HSE06 hybrid DFT gives SmIn2O4Cl (P4/mmm) a unit cell volume of 132.6 Å³ and a number of atoms in the cell of 8.
DFT (PBE) gives γ-TiCu (P4/nmm) a unit cell volume of 57.71 Å³ and a number of formula units Z of 2.
r2SCAN meta-GGA predicts that Co3Zn2Sn (P-3m1) has a unit cell volume (6 atoms) of 75.20 Å³.
PBE+D3(BJ) gives Cs2Se (Pnma) a unit cell volume (Z = 4) of 521.0 Å³.
r2SCAN meta-GGA gives HfTi3Ge (I4/mmm) a unit cell volume (20 atoms) of 353.8 Å³.
DFT (PBEsol) gives Th2Tl2Au2SeS5 (Amm2) a unit cell volume of 602.2 Å³, a number of formula units Z of 2 and a volume per atom of 25.09 Å³.
DFT (PBEsol) gives CuCd3Zn4O8 (Cm) a unit cell volume of 419.6 Å³, a number of formula units Z of 2 and a volume per atom of 13.11 Å³.
r2SCAN meta-GGA gives MnFeSiN3 (Cc) a unit cell volume of 256.6 Å³ and a number of formula units Z of 4.